Simulation summary

When triclinic ZrTe2Cl5 [P-1] is calculated with r2SCAN+rVV10, the conventional cell volume is 478.1 Å³ and the number of atoms in the cell is 16.

When monoclinic Sc6SnSe5 [C2/m] is calculated with DFT-r2SCAN, the conventional cell volume (24 atoms) is 509.8 Å³ and the volume per atom is 21.24 Å³.

When C20H16Br2Fe2 [P21/c] is calculated with r2SCAN+rVV10, the conventional cell volume (Z = 2) is 825.6 Å³.

We ran DFT-r2SCAN on orthorhombic NaLi2AgI4 [Ama2] and found that its conventional cell volume is 1156 Å³ and its number of atoms in the cell is 32.

We ran r2SCAN+rVV10 on monoclinic Mn2ScO5(OH) [Cm] and found that its conventional cell volume (20 atoms) is 185.2 Å³.

When rhombohedral MgTi3Pt4 [R-3m] is calculated with SevenNet-0 (machine-learned potential), the conventional cell volume (hexagonal axes) is 394.1 Å³ and the number of formula units Z is 3.

We ran r2SCAN+rVV10 on RbH2SI [Pmma] and found that its conventional cell volume (10 atoms) is 308.2 Å³.

When CsTiO6I [P312] is calculated with r2SCAN+D3(BJ), the conventional cell volume is 155.6 Å³ and the number of formula units Z is 1.

We ran PBE+D3(BJ) on monoclinic InSe and found that its conventional cell volume is 207.3 Å³ and its number of atoms in the cell is 8.

When tetragonal CaPbZr2O6 [P4/mmm] is calculated with MACE-MPA-0 (machine-learned potential), the conventional cell volume (10 atoms) is 146.4 Å³.

When LiAuSn [P63/mmc] is calculated with DFT-r2SCAN, the conventional cell volume is 116.2 Å³ and the number of formula units Z is 2.

When orthorhombic Ta5Mo [Cmmm] is calculated with DFT-r2SCAN, the conventional cell volume (12 atoms) is 210.8 Å³.

When monoclinic Co2SnGe [P21/c] is calculated with DFT-r2SCAN, the conventional cell volume (16 atoms) is 233.1 Å³.

We ran DFT-r2SCAN on AlBN2 [Pmc21] and found that its conventional cell volume (80 atoms) is 757.6 Å³.

We ran DFT-r2SCAN on hexagonal YCoNi3B [P6/mmm] and found that its conventional cell volume is 148.9 Å³ and its number of formula units Z is 2.

We ran DFT-r2SCAN on tetragonal CePd2Si2 [I4/mmm] and found that its conventional cell volume is 177.5 Å³ and its number of formula units Z is 2.

We ran HSE12s+SOC on monoclinic LaNi3ZnAl [P2/m] and found that its conventional cell volume (Z = 1) is 94.00 Å³.

We ran DFT-r2SCAN on zircon-type LaVO4 and found that its conventional cell volume is 364.8 Å³ and its number of formula units Z is 4.

We ran r2SCAN+rVV10 on tetragonal Ag2CdSnTe4 [I-42m] and found that its conventional cell volume is 532.6 Å³, its number of formula units Z is 2 and its volume per atom is 33.29 Å³.

When monoclinic C6H10Cl2Cu2N2O2 [C2/c] is calculated with r2SCAN+rVV10, the conventional cell volume is 1081 Å³ and the number of atoms in the cell is 96.

When trigonal Pb3Zr2TiO9 [P3m1] is calculated with DFT-r2SCAN, the conventional cell volume is 208.9 Å³ and the number of formula units Z is 1.

When Cd3Be2Se4Te [Imm2] is calculated with TM, the conventional cell volume (Z = 2) is 476.3 Å³.

We ran DFT-PBE on monoclinic CuAgN2O4 [Cm] and found that its conventional cell volume (16 atoms) is 261.2 Å³.

We ran DFT-r2SCAN on Pm2O3 [R-3c] and found that its conventional cell volume (hexagonal axes, Z = 6) is 485.4 Å³.

When TaMo3CN [Cm] is calculated with DFT-r2SCAN, the conventional cell volume (12 atoms) is 150.5 Å³ and the volume per atom is 12.54 Å³.

When cubic EuPd2 [Fd-3m] is calculated with DFT-PBEsol, the conventional cell volume (24 atoms) is 450.2 Å³ and the volume per atom is 18.76 Å³.

When trigonal TaNb2C3 [P-3m1] is calculated with PET-OMat-S (machine-learned potential), the conventional cell volume (6 atoms) is 68.21 Å³.

When monoclinic YScSi2O7 [P2/c] is calculated with DFT-r2SCAN, the conventional cell volume (22 atoms) is 269.9 Å³.

When HfTi2O [Cmmm] is calculated with DFT-PBEsol, the conventional cell volume is 113.3 Å³, the number of formula units Z is 2 and the volume per atom is 14.17 Å³.

We ran DFT-r2SCAN on monoclinic Ag4ZnP12 [P21/c] and found that its conventional cell volume is 639.9 Å³ and its number of formula units Z is 2.

When LaScPt [P4/nmm] is calculated with r2SCAN+rVV10, the conventional cell volume (6 atoms) is 147.5 Å³.

When Zr2MoGe2 [P4/mbm] is calculated with MACE-MPA-0 (machine-learned potential), the conventional cell volume (Z = 2) is 180.2 Å³.